DFT results

## monoclinic GeBiSbTe₄ [P2/m, no. 10]
PET-OMat-S (machine-learned potential) results
conventional cell volume (14 atoms): 435.6 Å³

## alpha-Ti₃O₅
PET-OMat-S (machine-learned potential) results
unit-cell volume (32 atoms): 377.5 Å³